Simulation summary

AlSiSe (R-3m) (at 600 K) was studied in r²SCAN+rVV10, where its median group velocity of heat-carrying phonons along the direction of highest thermal conductivity equals 2.5 km/s and its median τ of heat-carrying phonons along the κ_max direction equals 16 ps.